DFT (r2SCAN) run on LaCe2Y3S6 (C2/m) finished: magnetic moment = 0.00 μB per atom
r2SCAN+rVV10 run on NaSn(C2O4)F·H2O (P-1) finished: theoretical least direct gap with spin-orbit coupling = 3.06 eV
DFT (r2SCAN) run on barium indium gallium oxide (Ba2InGaO5) (Cm), +1% biaxial strain in the (001) plane finished: hole mass (harmonic mean over directions) = 3.679 m_e, energy relative to the unstrained cell = 1.411 meV/atom, mean in-plane stress, positive in tension = 1.507 GPa
r2SCAN+rVV10 run on Pb4Zr3TiO12 (Pm) finished: shear modulus = 55 GPa, Young's modulus = 144 GPa
r2SCAN+rVV10 run on LiTl2USe4 (P2/m) finished: energy above hull = 16 meV/atom, cohesive energy = 3.93 eV/atom, density = 7.44 g/cm³, formation energy with spin-orbit coupling = -1.012 eV/atom
r2SCAN+U run on rubidium vanadium oxide (Rb2V4O9) (P42/m) finished: volume = 15.9 Å³ per atom
hybrid DFT (HSE06) run on lithium copper oxide (Li4Cu3O6) (Cm) finished: theoretical least direct gap = 0.46 eV
OFR2 run on sodium lithium zirconium fluoride (NaLiZrF6) (P312) finished: volume = 12.2 Å³ per atom
hybrid DFT (HSE06) run on sodium silver gallium fluoride (NaAgGaF6) (P42nm) finished: theoretical least direct gap = 2.48 eV
r2SCAN+U run on potassium neptunium molybdenum oxide (K2NpMoO6) (I4/mmm) finished: electrons per atom (filled shells, K 3p) = 6.0, band centre from the valence band top (filled shells, K 3p) = -12.63 eV, electrons per atom (filled shells, Np 6d) = 1.7, band centre from the valence band top (filled shells, Np 6d) = -4.26 eV, electrons per atom (filled shells, Np 5f) = 3.6, band centre from the valence band top (filled shells, Np 5f) = -2.63 eV
DFT (r2SCAN) run on ordered TiP0.5Sb0.5 (P63/mmc) finished: volume = 18.0 Å³ per atom
DFT (r2SCAN) run on Sr3Co4Sn4 intermetallic (I-43m) finished: field gradient Vzz (Sr) = -10.0 ×10²¹ V/m², field gradient's asymmetry (Sr) = 0.10, quadrupole coupling size (Sr) = 73.8 MHz, highest NQR line (Sr) = 12.3 MHz, field gradient Vzz (Co) = 3.64 ×10²¹ V/m², field gradient's asymmetry (Co) = 0.58
DFT (r2SCAN) run on Tm3CuSiS7 (P63) (remark: 4f levels left out) finished: energy above hull = 0.0 meV/atom, density = 5.86 g/cm³
r2SCAN shifted to the HSE06 gap run on cadmium zirconium tungsten oxide (CdZrWO6) (P42nm) finished: onset of direct absorption at 1 per μm = 4.11 eV, theoretical onset above band gap = 0.35 eV, onset of direct absorption at 10 per μm = 4.21 eV, direct absorption at 589 nm = 0.00 per μm, efficiency of an ideal solar cell 0.5 μm thick by direct absorption = 0.0 %
r2SCAN+U run on Ba3Fe2O5Br2 (I213) finished: bulk modulus = 68 GPa
DFT (r2SCAN) run on zirconium gold arsenide (Zr4AuAs) (P4/mcc) finished: mean Bader basin volume (Zr) = 18.9 Å³, mean Bader basin volume (Au) = 25.0 Å³, mean Bader basin volume (As) = 22.4 Å³
hybrid DFT (HSE06) run on Ca2Fe7O11 (C2/m), (110) surface, ending in Ca over FeO, from the bulk band edges finished: surface electron affinity = 2.30 eV
r2SCAN+SOC run on calcium beryllium arsenide (CaBe2As2) (P-3m1) (remark: The undoped crystal's own electrons and holes change the coefficient by 10 μV/K or more up to 10¹⁸ per cm³ at 900 K, and the second set's often at heavier doping and lower temperature too. Those values hang on the gap, and on giving electrons and holes the same relaxation time. r2SCAN usually makes a gap too narrow. HSE06 gives these bands a gap of 1.14 eV) finished: undoped conductivity over relaxation time (600 K) = 0.0020 ×10¹⁸ per Ω m s, undoped conductivity over relaxation time (900 K) = 0.059 ×10¹⁸ per Ω m s
r2SCAN+SOC run on Sc2CrSbO8 (Cmmm) finished: spin magnetisation = 0.09 T
DFT (r2SCAN) run on BiSc(PO4)2 (P-3m1) finished: bulk modulus = 125 GPa
r2SCAN-L run on SrAg3Ga intermetallic (I4mm) finished: density of states within about 0.2 eV of the Fermi level = 0.481 states/eV per atom
DFT (r2SCAN) run on Sr3Sn4Bi (I4/mcm) finished: states at the Fermi level = 0.54 per eV per atom
DFT (r2SCAN) run on ferroelectric Sn2P2S6 (remark: signs depend on the cell's orientation) finished: piezoelectric stress coefficient (e31) = 0.12 C/m², piezoelectric stress coefficient (e32) = 0.25 C/m², piezoelectric stress coefficient (e33) = 0.93 C/m², piezoelectric stress coefficient (e35) = 0.17 C/m²
mBEEF run on ordered Hf0.75Ti0.25Ir (Imm2), -0.5% biaxial strain in the (100) plane finished: density of states within about 0.2 eV of the Fermi level = 0.603 states/eV per atom, energy relative to the unstrained cell = 1.207 meV/atom, mean in-plane stress, positive in tension = -2.204 GPa
r2SCAN+rVV10 run on C18H16MnN5O4 (P-1) finished: energy above hull = 254 meV/atom, cohesive energy = 5.07 eV/atom, density = 1.71 g/cm³
r2SCAN with HSE06 band edges run on rhombohedral B4C (R-3m), N-for-C substitution (N(C)), site 6c at 0 0 0.11 finished: zero phonon line (hole capture at charge 0) = 1.55 eV, relaxation energy (hole capture at charge 0) = 0.31 eV, mean phonon energy (hole capture at charge 0) = 99 meV, lower bound on the Huang Rhys factor (hole capture at charge 0) = 3.1, classical barrier to nonradiative capture (hole capture at charge 0) = 1.25 eV, emission peak if radiative (hole capture at charge 0) = 1.24 eV
TPSS run on D019 WIr3 (P63/mmc) (remark: doubtful) finished: density of states within about 0.2 eV of the Fermi level = 0.607 states/eV per atom
HSE06+SOC run on CaCdSn intermetallic (P-62m) finished: undoped conductivity over relaxation time (300 K) = 28 ×10¹⁸ per Ω m s, undoped conductivity over relaxation time (600 K) = 30 ×10¹⁸ per Ω m s, undoped conductivity over relaxation time (900 K) = 36 ×10¹⁸ per Ω m s
DFT (LDA) run on In2B3N4As (Imm2), +4.5% biaxial strain in the (001) plane finished: theoretical band gap = 0.00 eV
DFT (r2SCAN) run on magnesium aluminum antimonide (Mg16Al12Sb) (Cm), Sb-121 Moessbauer spectrometry finished: isomer shift against InSb (Sb) = -1.46 mm/s, quadrupole coupling (Sb) = -2.88 mm/s, field gradient Vzz (Sb) = 6.57 ×10²¹ V/m², field gradient's asymmetry (Sb) = 0.30
DFT (r2SCAN) run on lithium barium gallium arsenide (LiBaGaAs2) (C2/m) finished: electron effective mass = 0.33 electron masses
hybrid DFT (HSE06) run on C9H10AsNO4 (P-1) finished: theoretical band gap = 3.97 eV